DFT results

Formula, Space group, System, Method, Result
Eu3Cu2Zn2P4, P-3m1, "neutral P-on-Zn antisite, 33-atom cell", hybrid DFT (HSE06), "near-Fermi-level density of states (DOS, window half-width ≈ 0.4 eV) 0.233 states/eV per atom; electron spin polarization in an energy window around EF 65.65 %; total magnetic moment per cell 62.14 Bohr magnetons; highest spin moment of any atom 6.904 Bohr magnetons"
Cu11In9, P2/m, "Zn substituting for In (site 1 of 5), 1 in 18", hybrid DFT (HSE06), "near-Fermi-level density of states (DOS, window half-width ≈ 0.4 eV) 0.221 states/eV per atom"